{"formula": "Sc6ZnGa5", "sg": "Cmmm, No. 65", "xc": "r2SCAN meta-GGA", "interband ε_2 at 0.5 eV": 7.3, "interband ε_2 at 0.75 eV": 13, "interband ε_2 at 1 eV": 16, "interband ε_2 at 1.25 eV": 36, "interband ε_2 at 1.5 eV": 39, "interband ε_2 at 2 eV": 27}
{"formula": "ordered AlP0.625Sb0.375", "sg": "Pm, No. 6", "xc": "r2SCAN meta-GGA", "hole effective mass (harmonic mean over directions) [m₀]": 0.326}